First-principles data

| Crystal | Space group | System | Functional | Remark | Result |
|---|---|---|---|---|---|
| Cu₃Au₄Zn₂ | C2/m | - | r2SCAN | - | average partial charge on copper by Bader partitioning 0.25 e; average partial charge on gold by Bader partitioning -0.48 e; average partial charge on zinc by Bader partitioning 0.59 e |
| MgCo₂BiO₆ | R3 | under 8 GPa pressure | PBEsol | - | electronic DOS in a window of about ±0.2 eV centered on the Fermi energy 0.384 states/eV per atom |
| KNa₂LiH₄ | Cmcm | - | HSE06 | - | computed smallest valence-to-conduction band separation at the same k-point 5.10 eV; computed band gap including spin-orbit coupling 4.80 eV |
| Na₃Cr₃TiSe₈ | R3̄m | - | r2SCAN | - | computed energy band gap 0.60 eV |
| LaP5 | P21/m | neutral La vacancy, site 2e at 0.12 0.25 0.47, La-rich | r2SCAN | - | unrelaxed formation energy E_f 6.33 eV |
| Ni₃ZnGa₃ | Ia3̄d | - | r2SCAN | - | Zn NQCC (absolute value) 25.9 MHz; highest nuclear quadrupole resonance frequency of zinc 7.76 MHz; EFG Vzz (Ga) 8.03 ×10²¹ V/m²; EFG asymmetry parameter η at the Ga site 0.51; Ga NQCC (absolute value) 33.2 MHz; highest nuclear quadrupole resonance frequency of gallium 17.3 MHz |
| ordered Cd₀.₅Zn₀.₅O | Cmc2₁ | - | r2SCAN | - | maximum e33 over all directions 1.03 C m⁻²; maximum longitudinal piezoelectric strain constant 10.7 pC/N; highest shear-mode piezoelectric charge coefficient 20.2 pC/N; hydrostatic d coefficient magnitude 1.2 pC/N; maximum g33 over all directions 83.9 mV m/N; maximum k_t² 4.6 % |
| ordered Ge₀.₅Si₀.₅C | P6̄m2 | under 1.5 GPa pressure | r2SCAN+D3(BJ) | - | mean atomic volume 14.3 Å³/atom |
| melt-quenched amorphous Hf-Y-Si-O (cation ratio Hf:Y:Si = 50:26:24) | - | - | r2SCAN+rVV10 | a learned potential made the glass | harmonic lattice specific heat CV at 500 K 0.419 J/(g K); harmonic lattice specific heat CV at 600 K 0.435 J/(g K) |
| HfIrAl2 | Cmcm | - | r2SCAN | - | mean atomic volume 16.8 Å³/atom |
| La₂W₂N₅ | P4/mmm | - | r2SCAN | - | La 5d contribution to N(EF) in states per eV per La atom 0.090; La 4f contribution to N(EF) in states per eV per La atom 0.062; W 5d contribution to N(EF) in states per eV per W atom 0.50; N 2p contribution to N(EF) in states per eV per N atom 0.084 |
| monoclinic LiYO₂ | P2₁/c | holes | HSE06 + SOC | - | 300 K Seebeck coefficient when doped to 1e+18 carriers per cubic centimeter 733 μV K⁻¹; 300 K Seebeck coefficient when doped to 1e+19 carriers per cubic centimeter 535 μV K⁻¹; 300 K Seebeck coefficient when doped to 1e+20 carriers per cubic centimeter 342 μV K⁻¹; 300 K Seebeck coefficient when doped to 1e+21 carriers per cubic centimeter 167 μV K⁻¹ |
| Sc₂ZrCo₉ | R3̄m | - | r2SCAN + SOC | - | μ_orb of Zr (spins ∥ a) -0.020 μB |
| Ba₂CdPuS₅ | Cmc2₁ | - | r2SCAN+rVV10 | - | absolute difference between majority- and minority-spin VBM energies 0.25 eV; conduction band edge splitting ΔEc between spin channels 1.34 eV |
| CrHfSbO₆ (100) surface | P2₁/c | - | r2SCAN+U | - | γ_surf 1.56 J/m² |
| ScF3 | R-3c | holes | HSE06 + SOC | The holes are so heavy that they may hop rather than move in bands, which the calculation assumes | max. power factor/τ (T = 300 K) 32 ×10¹⁰ W/(m K² s); max. power factor/τ (T = 600 K) 44 ×10¹⁰ W/(m K² s); max. power factor/τ (T = 900 K) 48 ×10¹⁰ W/(m K² s) |